First-principles data

* Zr3Pd5 (P4/mmm): DFT-PBEsol volume 17 A^3/atom
* Li3Co2H9 (P63/mmc): DFT (r2SCAN) in-plane (ab) hole effective mass 20 m_0, effective hole mass along the crystallographic c axis 12 m_0
* BaSn2O2(OH)2 (P21/m), Cl on O's site, site 2e at 0.53 0.25 0.36, in equilibrium with the phases into which the crystal would decompose: r2SCAN+rVV10 with HSE06 band edges defect formation energy ΔHD,q (q = 0, EF = EV) 2.51 eV, defect formation energy ΔHD,q (q = -1, EF = EV) 3.75 eV
* AuAl7 (Fm-3m): DFT (r2SCAN) imaginary part of the interband dielectric function at 3 eV 14, imaginary part of the interband dielectric function at 5 eV 2.5
* LaFI2 (P63/mmc), 2D sheet, 2L: HSE06+D3 cleavage energy 0.1 J/m²
* Ti3CuZn2 (P4/mmm): MACE-MPA-0 (machine-learned potential) minimum optical phonon frequency ω_min at the Γ point (imaginary modes negative) 100.1 1/cm
* LuIr3B2 (P6/mmm): DFT (r2SCAN) E_f -0.7 eV atom⁻¹
* LiBiO2 (Ibam): GW (G₀W₀@r2SCAN) calculated band-gap energy 3.7 eV
* NaAgAl2O4 (P21): r2SCAN+rVV10, averaged at 300 K mean hole effective mass mh* 5.44 m_0
* a-As-S-Se (34 at.% S and 32 at.% Se, balance As): r2SCAN with HSE06's shift (remark: a learned potential made the glass; this method failed a lab check: Tauc gap, between like materials) calculated band gap energy by the Tauc method 1.762 eV
* CuAlTeSe (I212121): DFT (r2SCAN) E_hull 26 meV per atom, cohesive energy Ec 3.63 eV atom⁻¹, crystal density 5.05 g/cm^3, formation energy with SOC -0.556 eV atom⁻¹
* ZrOS (P213), carriers: holes: a thermal average over PBEsol's bands (fitted to HSE06's, with spin-orbit coupling) conductivity effective mass of holes from the HSE06 band structure 1.121 m_0
* La2MnO4 (P42/ncm): r2SCAN+U E_f -3.2 eV atom⁻¹
* Ru2Ni3Cu2 (R-3m): PBEsol+DMFT maximum long-time d-shell magnetic moment in the paramagnetic phase 0.345 μB, instantaneous d-shell moment (maximum over sites) 1.577 μB, quasi-particle mass in units of the bare band mass 1.954
* zircon-type ZrSiO4 (100) surface: DFT (r2SCAN) valence band maximum below the vacuum level 7.7 eV
* Ir2Cu (P-3m1): DFT (r2SCAN) absorption cross section per unit volume of a small sphere in water from 400 to 700 nm 10 μm²/μm³, absorption cross section per unit volume of a small sphere in water from 700 to 1350 nm 2.0 μm²/μm³
* Zr5Co2In4 (Pbam): DFT (r2SCAN) n(Zr 4d) per atom summed over filled states 3.1, zirconium 4d band centre (filled states only, Fermi level at zero) -2.01 eV, n(Co 3d) per atom summed over filled states 7.8, cobalt 3d band centre (filled states only, Fermi level at zero) -2.26 eV, n(In 5s) per atom summed over filled states 1.1, indium 5s band centre (filled states only, Fermi level at zero) -6.36 eV
* Gd5Y3O12 (I212121): r2SCAN and HSE06 high-frequency dielectric constant 3.62, ionic dielectric constant 9.82, refractive index 1.90, refractive index anisotropy (Δn) 0.000, normal-incidence reflectivity from ε∞ 0.097, electronic polarisability 34.4 Å³ per formula unit
* Na2Ni2USe4 (P-1): DFT (r2SCAN) average Bader charge of Na 0.87 e, average Bader charge of Ni 0.31 e, average Bader charge of U 1.87 e, average Bader charge of Se -1.05 e
* TlMnInCl4 (P21/m): r2SCAN+U+rVV10 energy offset ΔE to the next same-spin valence band 0.00 eV
* Y3Pt2AuZn3 (P-62m): DFT (r2SCAN) n(Y 4d) per atom summed over filled states 2.3, yttrium 4d band centre (filled states only, Fermi level at zero) -2.66 eV, n(Pt 5d) per atom summed over filled states 9.1, platinum 5d band centre (filled states only, Fermi level at zero) -3.60 eV, n(Au 5d) per atom summed over filled states 9.7, gold 5d band centre (filled states only, Fermi level at zero) -5.20 eV
* Cd3Zn3S2Te4 (Cm): DFT (r2SCAN) E_f -0.6 eV atom⁻¹
* Ag5Au6Sn (Immm): DFT (r2SCAN) volume 18 A^3/atom
* BaCd (Pm-3m): DFT (r2SCAN) reflection dip wavelength λ_dip 680 nm, reflectance at the local minimum of the reflection spectrum 47 %